First-principles data

We ran DFT (r2SCAN) on rock salt MnSe (remark: not the ground state) and found that its unit cell volume (8 atoms) is 163.6 Å³. When ZrSiGe2 (P-4m2) is calculated with revPBE, the cell volume (Z = 1) is 104.0 Å³ and the volume per atom is 26.00 Å³. We ran rSCAN on AgCuGeHgS4 (I-4) and found that its cell volume (16 atoms) is 343.6 Å³. When Bi2GeSnTe5 (P1) is calculated with DFT (PBEsol), the unit cell volume is 290.8 Å³ and the number of atoms in the cell is 9.